{"formula": "CdTh5Se4", "sg": "Cmcm", "xc": "r2SCAN+rVV10", "calculated density [g cm⁻³]": 9.90, "decomposition energy ΔEd (compound minus competing phases) [meV atom⁻¹]": 35, "E_coh [eV/atom]": 5.78, "density of states at the Fermi energy [per eV per atom]": 0.73}